First-principles data

Ba4PuCl10 in I4/m | r²SCAN+rVV10 | ΔH_f: -2.9 eV/atom
monoclinic zirconium oxide | DFT-r2SCAN (remark: doubtful: two programs disagree under PBEsol) | ΔH_f: -3.7 eV/atom [experimental value: formation enthalpy = -1100.6 kJ/mol (baddeleyite)]
beryllium hydrogen carbonate (Be(HCO3)2) in #20 | r²SCAN+rVV10 | ΔH_f: -1.6 eV/atom
CuMnSnSe4 in Imma | DFT-r2SCAN | ΔH_f: -0.5 eV/atom
Ni3Sb5Te in #10 | DFT-r2SCAN | ΔH_f: -0.2 eV/atom
Zr3S3Se2Te in #156 | r²SCAN+rVV10 | ΔH_f: -1.6 eV/atom
Al4ZnP4S in #160 | DFT-PBEsol | ΔH_f: -0.6 eV/atom
Rh3FeBaAs3 in #67 | DFT-r2SCAN | ΔH_f: -0.6 eV/atom
AlCoLiF6 in #102 | r²SCAN+U | ΔH_f: -3.2 eV/atom
Al2SeF4 in #38 | r²SCAN+rVV10 | ΔH_f: -3.2 eV/atom
HfPuO3 in #62 | r²SCAN+U | ΔH_f: -3.5 eV/atom
Zn2RhSr2 in #12 | DFT-r2SCAN | ΔH_f: -0.3 eV/atom
Ti4La5O15 in #165 | DFT-r2SCAN | ΔH_f: -3.6 eV/atom
Ti2PbO5 in #59 | WC | ΔH_f: -2.8 eV/atom
Zr3HfC4 in #65 | PET-OMat-S (machine-learned potential) | ΔH_f: -0.9 eV/atom
Ni2CoV in #119 | DFT-r2SCAN | ΔH_f: -0.1 eV/atom